{"formula": "cubic Cr2GeS4", "sg": "Fd-3m", "xc": "DFT-r2SCAN", "Cr 3d partial density of states at the Fermi level per eV per Cr atom": 0.48, "Ge 4s partial density of states at the Fermi level per eV per Ge atom": 0.21, "Ge 4p partial density of states at the Fermi level per eV per Ge atom": 0.21, "S 3p partial density of states at the Fermi level per eV per S atom": 0.22}
{"formula": "tetragonal Ba2Au3ZnSn4", "sg": "P-4m2", "xc": "DFT-r2SCAN", "Ba 5d partial density of states at the Fermi level per eV per Ba atom": 0.37, "Au 5d partial density of states at the Fermi level per eV per Au atom": 0.10, "Zn 3d partial density of states at the Fermi level per eV per Zn atom": 0.009, "Sn 5s partial density of states at the Fermi level per eV per Sn atom": 0.051, "Sn 5p partial density of states at the Fermi level per eV per Sn atom": 0.49}
{"formula": "orthorhombic Sr3In2Ge2", "sg": "Immm", "xc": "DFT-r2SCAN", "Sr 4d partial density of states at the Fermi level per eV per Sr atom": 0.31, "In 5s partial density of states at the Fermi level per eV per In atom": 0.033, "In 5p partial density of states at the Fermi level per eV per In atom": 0.22, "Ge 4s partial density of states at the Fermi level per eV per Ge atom": 0.002, "Ge 4p partial density of states at the Fermi level per eV per Ge atom": 0.16}
{"formula": "monoclinic Sc6Ge2Te3S", "sg": "C2/m", "xc": "DFT-r2SCAN", "Sc 3d partial density of states at the Fermi level per eV per Sc atom": 0.64, "Ge 4s partial density of states at the Fermi level per eV per Ge atom": 0.003, "Ge 4p partial density of states at the Fermi level per eV per Ge atom": 0.083, "Te 5s partial density of states at the Fermi level per eV per Te atom": 0.002, "Te 5p partial density of states at the Fermi level per eV per Te atom": 0.068, "S 3p partial density of states at the Fermi level per eV per S atom": 0.028}
{"formula": "Hf2Ni21B6", "sg": "Fm-3m", "xc": "DFT-r2SCAN", "Hf 5d partial density of states at the Fermi level per eV per Hf atom": 0.38, "Ni 3d partial density of states at the Fermi level per eV per Ni atom": 0.71, "B 2p partial density of states at the Fermi level per eV per B atom": 0.26}
{"formula": "Rh4AsP", "sg": "P4/mmm", "xc": "DFT-r2SCAN", "Rh 4d partial density of states at the Fermi level per eV per Rh atom": 0.36, "As 4s partial density of states at the Fermi level per eV per As atom": 0.035, "As 4p partial density of states at the Fermi level per eV per As atom": 0.13, "P 3p partial density of states at the Fermi level per eV per P atom": 0.13}
{"formula": "monoclinic Y2Ru2CP2", "sg": "C2/m", "xc": "DFT-r2SCAN", "Y 4d partial density of states at the Fermi level per eV per Y atom": 0.65, "Ru 4d partial density of states at the Fermi level per eV per Ru atom": 0.70, "C 2p partial density of states at the Fermi level per eV per C atom": 0.22, "P 3p partial density of states at the Fermi level per eV per P atom": 0.29}
{"formula": "tetragonal Ba2Au5Ga", "sg": "I4mm", "xc": "DFT-r2SCAN", "Ba 5d partial density of states at the Fermi level per eV per Ba atom": 0.48, "Au 5d partial density of states at the Fermi level per eV per Au atom": 0.058, "Ga 4s partial density of states at the Fermi level per eV per Ga atom": 0.13, "Ga 4p partial density of states at the Fermi level per eV per Ga atom": 0.50}